First-principles data

We ran DFT (r2SCAN) on Li7In2 [P-3m1] and found that its phonon-limited resistivity at 300 K along the best direction in r2SCAN is 19.90 μΩ cm.
We ran DFT (r2SCAN) on hexagonal Ti2HgN [P63/mmc] and found that its phonon-limited resistivity at 300 K along the best direction in r2SCAN is 16.50 μΩ cm.